According to r²SCAN and HSE06, Gd2Te4O11 in C2/c has a high-frequency dielectric constant ε∞ of 4.19, a lattice contribution to the permittivity ε_latt of 17.5, an index of refraction (n) of 2.05, an optical birefringence of 0.266, a below-bandgap Fresnel reflectance of 0.118 and an electronic polarizability volume of 31.1 Å³ per formula unit.